La4RhIrSe2 [P2/m] by r²SCAN+rVV10 => elastic constant (C11) 119 GPa, elastic constant (C12) 48.1 GPa, elastic constant (C13) 55.1 GPa, elastic constant (C22) 118 GPa, elastic constant (C23) 55.1 GPa, elastic constant (C33) 121 GPa
La2RhGe2 [C2/m] by r2SCAN => elastic constant (C11) 110 GPa, elastic constant (C12) 63.6 GPa, elastic constant (C13) 47.8 GPa, elastic constant (C22) 118 GPa, elastic constant (C23) 69.3 GPa, elastic constant (C33) 118 GPa
Ca2RhCuSn4 [Amm2] by r2SCAN => elastic constant (C44) 26.5 GPa, elastic constant (C55) 18.5 GPa, elastic constant (C66) 54.1 GPa
C15H11ClO [P-1] by r²SCAN+rVV10 => elastic constant (C45) 1.5 GPa, elastic constant (C46) -0.3 GPa, elastic constant (C56) 0.7 GPa
YMnTe3 [P21/m] by r²SCAN+rVV10 => elastic constant (C44) 22.8 GPa, elastic constant (C55) 21.3 GPa, elastic constant (C66) 26.4 GPa, elastic constant (C15) -0.4 GPa, elastic constant (C25) 3.6 GPa, elastic constant (C35) -0.9 GPa
Ta2Ni3Ir3 [Pmmm] by r2SCAN => elastic constant (C44) 180 GPa, elastic constant (C55) 177 GPa, elastic constant (C66) 175 GPa
Ba2Sr7 [P-3m1] by r2SCAN => elastic constant (C11) 24.7 GPa, elastic constant (C12) 7.3 GPa, elastic constant (C13) 3.7 GPa, elastic constant (C33) 26.5 GPa, elastic constant (C44) 6.0 GPa, elastic constant (C14) 4.1 GPa
Mn2PtAl [I-4m2] by r2SCAN => elastic constant (C11) 209 GPa, elastic constant (C12) 81.2 GPa, elastic constant (C13) 115 GPa, elastic constant (C33) 174 GPa, elastic constant (C44) 97.8 GPa, elastic constant (C66) 84.9 GPa